DFT results

Crystal & Symmetry & Theory & Result \\
\hline
melilite-type CdGe₂OS₆Sr₂ & - & r2SCAN+D3 & unit-cell volume (24 atoms) 572.2 Å³; volume per atom 23.84 Å³ \\
B₂CePt₂ & Fddd & r²SCAN & unit-cell volume 630.4 Å³; number of formula units Z 8 \\
titanium dioxide (TiO₂) & P3₂21 & GGA-PBEsol & unit-cell volume 176.6 Å³; number of formula units Z 3 \\
MoSe₄W & P2₁/m & PBE+D3(BJ) & unit-cell volume 242.5 Å³; number of formula units Z 2 \\
ZnSn2O5 & Cmcm & rigid-ion Morse (force field) & unit-cell volume 412.1 Å³; number of atoms in the cell 32 \\
Ge₃Sc₅ & P6₃/mcm & BEEF-vdW & unit-cell volume 324.2 Å³; number of formula units Z 2 \\
Cr₂InTi & I4/mmm & r²SCAN & unit-cell volume 1554 Å³; number of atoms in the cell 96 \\
SSeZr & P3m1 & LDA & unit-cell volume (3 atoms) 66.67 Å³ \\
Fe₅MnPt₄ & P4/mmm & GGA-PBEsol & unit-cell volume (10 atoms) 131.7 Å³ \\
F₆K₂LaNa & I4/m & GGA-PBEsol & unit-cell volume 353.2 Å³; number of formula units Z 2; volume per atom 17.66 Å³ \\
BaPt2Bi2 & I4/mmm & r2SCAN+rVV10 & unit-cell volume (10 atoms) 261.0 Å³ \\
PdScSn₂ & P4/nmm & r²SCAN & unit-cell volume (Z = 2) 168.4 Å³; volume per atom 21.05 Å³ \\